DFT results

With r2SCAN, we obtain for CrB-type HfAl (Cmcm) an Al NQCC (absolute value) of 7.26 MHz and a highest Al NQR frequency of 2.15 MHz.
Calculations on RuB (I4₁md) with r2SCAN yield a B NQCC (absolute value) of 0.324 MHz and a highest B NQR frequency of 0.166 MHz.
With r2SCAN+U, we obtain for MgVF6 (C2) a V NQCC (absolute value) of 13.4 MHz and a highest V NQR frequency of 2.87 MHz.
With r2SCAN, we obtain for CaCo2SiB (I4mm) a B NQCC (absolute value) of 1.44 MHz and a highest B NQR frequency of 0.722 MHz.
Calculations on CsAcZnSe₃ (Cmcm) with r2SCAN+rVV10 yield a Zn NQCC (absolute value) of 16.1 MHz, a highest Zn NQR frequency of 4.82 MHz, a zz component of the Ac electric-field-gradient tensor in its principal axis system of 14.5 ×10²¹ V/m² and a (V_xx − V_yy)/V_zz at the Ac site of 0.23.
With r2SCAN, we obtain for Sr₁₀InRu₄O₂₀ (I4/m) a Ru NQCC (absolute value) of 38.7 MHz and a highest Ru NQR frequency of 11.3 MHz.
Calculations on TiNbSn (Cmcm) with r2SCAN yield a Nb NQCC (absolute value) of 46.4 MHz, a highest Nb NQR frequency of 7.74 MHz, a zz component of the Sn electric-field-gradient tensor in its principal axis system of 5.16 ×10²¹ V/m² and a (V_xx − V_yy)/V_zz at the Sn site of 0.70.
With r2SCAN, we obtain for ScCoB₄ (Pbam) a Co NQCC (absolute value) of 40.3 MHz and a highest Co NQR frequency of 8.37 MHz.
With r2SCAN+U+rVV10, we obtain for Fe(CO3)2 (P-3) an O NQCC (absolute value) of 6.33 MHz and a highest O NQR frequency of 1.86 MHz.
Calculations on Ti₃Ta₂Ge₃ (P6₃/mcm) with r2SCAN yield a Ta NQCC (absolute value) of 1243 MHz, a highest Ta NQR frequency of 266 MHz, a zz component of the Ge electric-field-gradient tensor in its principal axis system of 6.33 ×10²¹ V/m², a (V_xx − V_yy)/V_zz at the Ge site of 0.82, a Ge NQCC (absolute value) of 30.0 MHz and a highest Ge NQR frequency of 4.71 MHz.
Calculations on chalcopyrite CdSnAs₂ (I4̄2d) with r2SCAN+rVV10 yield an As NQCC (absolute value) of 112 MHz and a highest As NQR frequency of 60.7 MHz.
Calculations on Ca2Pt4Zn3Ge (P-4m2) with r2SCAN yield a Ge NQCC (absolute value) of 6.26 MHz and a highest Ge NQR frequency of 1.04 MHz.
With r2SCAN+U, we obtain for CsCoCrF₆ (C2/m) a Co NQCC (absolute value) of 90.5 MHz and a highest Co NQR frequency of 18.6 MHz.
With r2SCAN, we obtain for La3CoZn (C2/m) a Zn NQCC (absolute value) of 6.64 MHz and a highest Zn NQR frequency of 1.96 MHz.
Calculations on RhIr₂Zn₃Ga₃ (P6̄2m) with r2SCAN yield a Ga NQCC (absolute value) of 35.1 MHz and a highest Ga NQR frequency of 18.8 MHz.
With r2SCAN+U, we obtain for LaNiTeO₆ (C2) a Ni NQCC (absolute value) of 25.4 MHz, a highest Ni NQR frequency of 12.7 MHz, a zz component of the Te electric-field-gradient tensor in its principal axis system of 4.70 ×10²¹ V/m² and a (V_xx − V_yy)/V_zz at the Te site of 0.30.
Calculations on La₂MnPt₄Ge₃ (P4̄m2) with r2SCAN yield a Mn NQCC (absolute value) of 25.1 MHz and a highest Mn NQR frequency of 7.52 MHz.
Calculations on Ca2GaAlO5 (Ima2) with r2SCAN yield a Ga NQCC (absolute value) of 36.2 MHz, a highest Ga NQR frequency of 18.2 MHz, a zz component of the Al electric-field-gradient tensor in its principal axis system of 3.03 ×10²¹ V/m², a (V_xx − V_yy)/V_zz at the Al site of 0.13, an Al NQCC (absolute value) of 10.7 MHz and a highest Al NQR frequency of 3.21 MHz.
With r2SCAN, we obtain for SrMgAl (Imm2) an Al NQCC (absolute value) of 3.43 MHz and a highest Al NQR frequency of 1.00 MHz.
Calculations on SrTcF6 (R-3) with r2SCAN yield a Tc NQCC (absolute value) of 11.1 MHz, a highest Tc NQR frequency of 1.85 MHz, a zz component of the F electric-field-gradient tensor in its principal axis system of 10.4 ×10²¹ V/m² and a (V_xx − V_yy)/V_zz at the F site of 0.39.
With r2SCAN+rVV10, we obtain for RbKIn₂Cl₈ (I4̄) a K NQCC (absolute value) of 0.091 MHz and a highest K NQR frequency of 0.046 MHz.